{"compound": "Bi1 Sc1 Zr1", "space_group": "I4/mmm", "system": "-4.5% (110) biaxial strain", "method": "r2SCAN", "a-axis length [Å]": 4.221, "unit-cell parameter c [Å]": 15.48, "density [g/cc]": 8.339, "average nearest-neighbor distance [Å]": 2.879, "minimum distance from Bi to its nearest neighbors [Å]": 2.887, "maximum first-shell bond length around bismuth [Å]": 3.121}
{"compound": "Au12 Mn1 Pd3", "space_group": "P4/mmm", "method": "r2SCAN", "V/N [Å³ per atom]": 16.9}
{"compound": "Al2 Pd3", "space_group": "I4/mmm", "method": "r2SCAN", "plasma frequency [eV]": 6.99, "vF,rms [×10⁵ m/s]": 9.52, "ρλ [×10⁻¹⁶ Ω m²]": 9.74, "minimum plasma frequency [eV]": 5.67, "maximum plasma energy ħω_p [eV]": 7.56, "resistivity–mean free path product along the best axis [×10⁻¹⁶ Ω m²]": 8.18}
{"compound": "Hf3 Mg1 N4", "space_group": "Pm-3m", "method": "HISS+SOC", "computed electronic band gap [eV]": 0.00}